Simulation summary

[r2SCAN+rVV10] Pr3Si2O7Cl3 (P21): unit cell volume (30 atoms) = 475.5 Å³
[OFR2] AuRbCsI (F4̄3m): cell volume = 638.7 Å³, number of formula units Z = 4, volume per atom = 39.92 Å³